* 2H-WS2 (P63/mmc), Re on W's site next to interstitial H: DFT-HSE06 transition level (0/2+) below Ec 1.27 eV
* rutile tin dioxide, interstitial Sn (Sn_i): r²SCAN with HSE06 band edges (remark: further charges may be stable) donor ionization energy (0/+) 0.03 eV
* monoclinic fergusonite lutetium niobate, Ni-for-Nb substitution (NiNb): r²SCAN with HSE06 band edges (remark: further charges may be stable) triple donor level (2+/3+) below Ec 5.14 eV, transition level (0/2+) above Ev 1.32 eV, transition level (0/2+) below Ec 3.91 eV, acceptor ionization energy (-/0) 1.40 eV, acceptor level (-/0) below Ec 3.83 eV